DFT results

Compound & Symmetry & Theory & Remark & Result \\
\hline
Nb7Rh6 & No. 166 & GGA-PBEsol & - & unit cell volume (hexagonal axes, 39 atoms) 616.7 Å³ \\
CuTi2As3 & No. 115 & r2SCAN+SOC & - & cell volume 96.51 Å³; number of atoms in the cell 6; volume per atom 16.08 Å³ \\
Cu3In2Sb4 & P3 & r2SCAN+rVV10 & - & volume of the unit cell (72 atoms) 1837 Å³; volume per atom 25.51 Å³ \\
Ag3Bi2SbO6 & P-3m1 & GGA-PBE & - & unit-cell volume (Z = 1) 187.7 Å³ \\
ZnScInSSe3 & No. 1 & GGA-PBEsol & - & volume of the conventional unit cell (Z = 1) 181.4 Å³ \\
CdInNO & No. 26 & GGA-PBEsol & - & volume of the conventional unit cell (8 atoms) 127.9 Å³ \\
Ti3SbO2 & No. 164 & SOGGA11 & - & volume of the unit cell 79.47 Å³; number of atoms in the cell 6 \\
Fe3Co4Si & No. 139 & GGA-PBEsol & - & cell volume 172.6 Å³; number of atoms in the cell 16 \\
Nb2AgC & R-3m & GAM & - & cell volume V (hexagonal axes, 12 atoms) 183.9 Å³ \\
ZrSe3 & No. 11 & GFN1-xTB (tight binding) & doubtful: it relaxed to a cell whose proportions differ from the given one's by over 8% & unit-cell volume 175.7 Å³; number of atoms in the cell 8 \\
CsCl-type LuIr & - & PET-OMat (a learned potential that was trained on PBE), at its own relaxed structure and not DFT's & - & unit cell volume 37.70 Å³; number of formula units Z 1 \\
Mo3N2 & No. 167 & HSE & - & volume of the unit cell (hexagonal axes, 30 atoms) 332.3 Å³ \\
C2H6Cl5SeTa & Cmc21 & HSE06+D3 & - & cell volume V 1087 Å³; number of atoms in the cell 60 \\
ordered In0.5Ga0.5Se & No. 160 & SevenNet-0+D3(BJ) (machine-learned potential) & - & volume of the unit cell (hexagonal axes, 12 atoms) 325.9 Å³; volume per atom 27.15 Å³ \\
CrI2 & No. 36 & SevenNet-0+D3(BJ) (machine-learned potential) & doubtful: it relaxed to a cell whose proportions differ from the given one's by over 8% & conventional cell volume 356.5 Å³; number of atoms in the cell 12 \\
CrTiO3(OH) & No. 26 & r2SCAN+U & - & unit cell volume (14 atoms) 135.5 Å³ \\
Ti4GaC2Bi & No. 187 & PET-OMat-S (machine-learned potential) & - & cell volume 120.1 Å³; number of atoms in the cell 8 \\
ordered Sr0.5Ca0.5ScNO & No. 6 & rVV10 & - & cell volume V 135.6 Å³; number of atoms in the cell 8 \\
C6H14Cl2Na2O9S2 & No. 15 & r2SCAN+rVV10 & - & unit cell volume (Z = 4) 1478 Å³ \\
WMo3Se4Te4 & No. 8 & HSE06+D3 & - & unit-cell volume 535.5 Å³; number of formula units Z 2 \\
LaYO2 & No. 166 & GGA-PBEsol & - & cell volume V (hexagonal axes) 243.9 Å³; number of atoms in the cell 12 \\
RuOF2 & No. 15 & r²SCAN & - & cell volume V 199.2 Å³; number of atoms in the cell 16 \\
TaFeNi2 & No. 38 & EAM (force field) & - & cell volume V 192.0 Å³; number of atoms in the cell 16 \\
Sn2GeZnO4 & No. 6 & rVV10 & - & conventional cell volume 145.4 Å³; number of atoms in the cell 8 \\
hexagonal WC & No. 187 & PET-OMat-S (machine-learned potential) & - & volume of the unit cell 21.15 Å³; number of atoms in the cell 2 \\
SnGeSSe & No. 11 & r2SCAN+rVV10 & - & conventional cell volume 194.2 Å³; number of formula units Z 2 \\
FeNiAs6 & No. 12 & GGA-PBE & - & cell volume 573.8 Å³; number of atoms in the cell 32; volume per atom 17.93 Å³ \\
Na4WO5 & No. 14 & r²SCAN & - & unit cell volume (40 atoms) 473.2 Å³ \\
Ti2MoPtSi4 & No. 6 & r²SCAN & - & volume of the conventional unit cell 119.2 Å³; number of formula units Z 1 \\
Ni2(BO3)(BrO3) & R3 & r2SCAN+U & - & cell volume V (hexagonal axes) 308.4 Å³; number of formula units Z 3 \\
MgZnO2 & No. 8 & GGA-PBE & - & unit-cell volume 196.3 Å³; number of formula units Z 4; volume per atom 12.27 Å³ \\
Cs3VO3Se & No. 11 & r2SCAN+rVV10 & - & unit cell volume 419.8 Å³; number of formula units Z 2 \\